Simulation summary

PET-OMat-S (machine-learned potential) predicts that MgHgTe₂ (space group P4̄m2) has a largest normal-mode wavenumber at the simulation cell's Brillouin-zone center of 241.5 1/cm and an enthalpy of mixing ΔH_mix from the F4̄3m end members HgTe and MgTe of 9.940 meV atom⁻¹.
r²SCAN+U predicts that LaMn₃Sc₄O₁₂ (space group Im3̄) has a hull distance of 52 meV atom⁻¹ and a crystallographic density D_x of 4.89 g/cm3.
r²SCAN+SOC predicts that valence-band holes in BaMg₂Pb₂ (space group P4/nmm) (remark: The undoped crystal's own electrons and holes change the coefficient by 10 μV/K or more up to 10²¹ per cm³ at 300 K, up to 10²¹ at 600 K and up to 10²¹ at 900 K, and the second set's often at heavier doping and lower temperature too. Those values, of which some even have their sign reversed, hang on the overlap, and on giving electrons and holes the same relaxation time. r2SCAN can close a real gap. HSE06 gives these bands no gap) has a S (900 K, doping 1e+18 cm⁻³) of -43 μV/K, a S (900 K, doping 1e+19 cm⁻³) of -43 μV/K, a S (900 K, doping 1e+20 cm⁻³) of -46 μV/K and a S (900 K, doping 1e+21 cm⁻³) of -61 μV/K.
HSE06+SOC gives holes in SrCdGe (space group Pnma) a (S²σ/τ)_max at room temperature of 4.2 ×10¹⁰ W/(m K² s), a (S²σ/τ)_max at T = 600 K of 11 ×10¹⁰ W/(m K² s) and a (S²σ/τ)_max at T = 900 K of 18 ×10¹⁰ W/(m K² s).
r²SCAN+SOC predicts that n-type conduction in C₄H₁₄F₅N₂Sc (space group Ibam) has a S (900 K, doping 1e+18 cm⁻³) of -831 μV/K, a S (900 K, doping 1e+19 cm⁻³) of -633 μV/K, a S (900 K, doping 1e+20 cm⁻³) of -434 μV/K and a S (900 K, doping 1e+21 cm⁻³) of -232 μV/K.
r2SCAN gives Ba₂Sn₈Bi (space group P1̄) a density of states at the Fermi level with spin-orbit coupling of 0.40 per eV per atom.
r2SCAN gives Nb₂WMo₈ (space group C2/m) an occupation n_4d per Nb atom of 4.2, a DOS-weighted average of E − E_F over occupied Nb 4d states of -2.38 eV, an occupation n_5d per W atom of 4.8, a DOS-weighted average of E − E_F over occupied W 5d states of -2.97 eV, an occupation n_4d per Mo atom of 5.2 and a DOS-weighted average of E − E_F over occupied Mo 4d states of -2.73 eV.
r2SCAN predicts that a self-trapped electron in Rb3PdH5 (space group P4/mbm) has a self-trapping energy of 0.57 eV, an energy level below the conduction band minimum of 1.65 eV and a lattice distortion energy of 1.08 eV.
r2SCAN predicts that LaZrTa₃O₁₁ (space group C2) has a bulk modulus of 173 GPa.
MS1 gives LiHSe (space group Cc) (+1.6% uniaxial deformation along [001]) (remark: doubtful: the cells may differ in a second way, such as a distortion that only some of them made, so their differences needn't come from the stated change) a calculated E_gap of 3.5 eV.
r²SCAN+SOC predicts that Bi₂Se₃ (space group C2/m) (remark: The undoped crystal's own electrons and holes change the coefficient by 10 μV/K or more up to 10¹⁹ per cm³ at 600 K and up to 10²⁰ at 900 K, and the second set's often at heavier doping and lower temperature too. Those values, of which some even have their sign reversed, hang on the gap, and on giving electrons and holes the same relaxation time. r2SCAN usually makes a gap too narrow. HSE06 gives these bands a gap of 0.57 eV) has an undoped electrical conductivity over relaxation time along the best-conducting direction at room temperature of 0.0018 ×10¹⁸ per Ω m s, an undoped electrical conductivity over relaxation time along the best-conducting direction at 600 K of 0.23 ×10¹⁸ per Ω m s, an undoped electrical conductivity over relaxation time along the best-conducting direction at 900 K of 1.4 ×10¹⁸ per Ω m s, a σ_2/τ (undoped, 300 K) of 0.0017 ×10¹⁸ per Ω m s, a σ_2/τ (undoped, 600 K) of 0.20 ×10¹⁸ per Ω m s and a σ_2/τ (undoped, 900 K) of 1.2 ×10¹⁸ per Ω m s.
HSE06+D3(BJ) predicts that C₂H₆Cd (space group P2₁/c) (4 GPa) (remark: without LO-TO splitting) has a highest phonon wavenumber at q = 0 (without LO–TO splitting) of 3213 1/cm.
r²SCAN+rVV10 predicts that BaTiSi₃O₉ (0001) [P6̄c2] with an AuSn₄ (001) [Ccce] overlayer has a shortest nearest-neighbor distance across the interface of 2.02 Å and an interface dipole of -0.14 eV.
r²SCAN+rVV10 predicts that PbSn₇O₁₆ (space group Fmmm) has a V/N of 12 Å3/atom.
r²SCAN+rVV10 predicts that Sn₅S₂Br₆ (space group C2/m) has a CB effective mass m_n* within the layers of 0.47 m0, a density of states effective mass for electrons of 0.87 m0, an effective DOS N_c (T = 300 K) of 2e+19 cm⁻³, an energy separation to the next conduction band of 0.61 eV, a hole effective mass m_h* of 1.2 m0 and an in-plane hole effective mass of 2.5 m0.
PBEsol predicts that Cu₂CdSnS₂Te₂ (space group C2) has a bulk modulus of 61 GPa.